Within PBEsol+DMFT, Co5PtAl2 (space group Amm2) is found to have a Sommerfeld coefficient of 60.976 mJ/(mol K²).
Within PBEsol+DMFT, orthorhombic Mo2Sn2CGe3 (space group Pmm2) is found to have a Sommerfeld coefficient of 14.992 mJ/(mol K²).
monoclinic ordered Ta0.5Nb0.5P (space group Pc) was studied in PBEsol+DMFT, where its Sommerfeld coefficient equals 0.140 mJ/(mol K²).
PtRhCo8 (space group P4/m) (+1% biaxial strain in the (001) plane) was studied in PBEsol+DMFT, where its Sommerfeld coefficient equals 155.2 mJ/(mol K²).
Within PBEsol+DMFT, trigonal AuCuNi4 (space group P-3m1) (1 + 1 superlattice) is found to have a Sommerfeld coefficient of 102.36 mJ/(mol K²).
Within PBEsol+DMFT, the (100) surface of monoclinic AgRhTe4 (space group P2/m) (15.4 Å film) is found to have a Sommerfeld coefficient of 4.236 mJ/(mol K²).
Within PBEsol+DMFT, the (010) surface of Ta2Nb7 (space group C2/m) (4.6 Å film) is found to have a Sommerfeld coefficient of 30.933 mJ/(mol K²).
Within PBEsol+DMFT, trigonal Mn6N (space group P-31m) (-0.8% biaxial strain in the (0001) plane) is found to have a Sommerfeld coefficient of 28.441 mJ/(mol K²).